DFT results

[r2SCAN] Cu1 Nb3 Pd2 (space group P4/mmm): elastic constant (C11) = 340 GPa, elastic constant (C12) = 113 GPa, elastic constant (C13) = 135 GPa, elastic constant (C33) = 313 GPa, elastic constant (C44) = 109 GPa, elastic constant (C66) = 17.0 GPa
[r2SCAN+rVV10] As2 Pd1 Rb4 S8 (space group P-1): elastic constant (C44) = 8.3 GPa, elastic constant (C55) = 4.6 GPa, elastic constant (C66) = 7.6 GPa, elastic constant (C14) = 0.7 GPa, elastic constant (C15) = 0.1 GPa, elastic constant (C16) = -2.1 GPa
[r2SCAN+rVV10] C16H17NO (space group P21): elastic constant (C46) = -0.4 GPa
[r2SCAN] Cu1 In4 Sc5 (space group P4/mmm): elastic constant (C11) = 106 GPa, elastic constant (C12) = 59.6 GPa, elastic constant (C13) = 61.7 GPa, elastic constant (C33) = 103 GPa, elastic constant (C44) = 62.2 GPa, elastic constant (C66) = 52.4 GPa
[r2SCAN] Cd2 Mg1 O3 (space group Cc): elastic constant (C46) = -15.1 GPa
[r2SCAN] Cu2 Mo1 O5 (space group C2/m): elastic constant (C11) = 108 GPa, elastic constant (C12) = 46.1 GPa, elastic constant (C13) = 68.5 GPa, elastic constant (C22) = 99.8 GPa, elastic constant (C23) = 49.3 GPa, elastic constant (C33) = 165 GPa
[r2SCAN+rVV10] Nd(NH2SO3)3·2H2O (space group P-1): elastic constant (C24) = -0.8 GPa, elastic constant (C25) = 3.8 GPa, elastic constant (C26) = -3.8 GPa, elastic constant (C34) = -8.1 GPa, elastic constant (C35) = 6.0 GPa, elastic constant (C36) = -2.9 GPa
[r2SCAN+U] Cr7(PO4)6 (space group P-1): elastic constant (C45) = -4.8 GPa, elastic constant (C46) = -8.9 GPa, elastic constant (C56) = 6.0 GPa
[r2SCAN] In1 La1 Ni4 (space group Cmmm): elastic constant (C11) = 187 GPa, elastic constant (C12) = 85.6 GPa, elastic constant (C13) = 102 GPa, elastic constant (C22) = 216 GPa, elastic constant (C23) = 76.0 GPa, elastic constant (C33) = 223 GPa
[r2SCAN+U] Mo1 O4 Y1 (space group C2/c): elastic constant (C44) = 65.3 GPa, elastic constant (C55) = 87.5 GPa, elastic constant (C66) = 68.9 GPa, elastic constant (C15) = 2.2 GPa, elastic constant (C25) = -5.6 GPa, elastic constant (C35) = -17.1 GPa
[r2SCAN] Au2 Ba2 Mg3 (space group C2/m): elastic constant (C46) = 2.2 GPa
[r2SCAN] CrPt6Cu (space group Fm-3m): elastic constant (C11) = 329 GPa, elastic constant (C12) = 196 GPa, elastic constant (C44) = 110 GPa
[r2SCAN+rVV10] C9H6CrO3 (space group P21/m): elastic constant (C46) = -0.5 GPa
[r2SCAN] Ag2 F8 Sr1 Zn1 (space group P-1): elastic constant (C24) = -8.8 GPa, elastic constant (C25) = -1.8 GPa, elastic constant (C26) = -19.5 GPa, elastic constant (C34) = -1.0 GPa, elastic constant (C35) = -1.1 GPa, elastic constant (C36) = -5.1 GPa
[r2SCAN] Ge1 Pd5 (space group C2/m): elastic constant (C46) = 10.9 GPa
[r2SCAN] As3 La1 (space group C2/m): elastic constant (C44) = 32.2 GPa, elastic constant (C55) = 36.7 GPa, elastic constant (C66) = 43.3 GPa, elastic constant (C15) = -11.3 GPa, elastic constant (C25) = 5.5 GPa, elastic constant (C35) = -9.2 GPa